Calculated properties

## Cu3TaTe4 [P-43m]
r²SCAN and r²SCAN+rVV10 results
remark: signs depend on the cell's orientation
ionic contribution to the electro-optic coefficient r41: -0.33 pm/V

## trigonal SnSiC [P3̄m1], under uniaxial strain of -1.5% in the [11̄00] direction
PBEsol results
computed energy gap: 0.0 eV

## F-43m BP(110) on P63/mmc InGaO3(10-12)
r²SCAN+rVV10 with HSE06 band edges results
hole barrier from the film into the substrate: 2.83 eV
electron barrier from the substrate into the film: 1.49 eV

## monoclinic TaLaCa₂O₆ [C2/m]
TM results
conduction-band effective mass: 0.75 m₀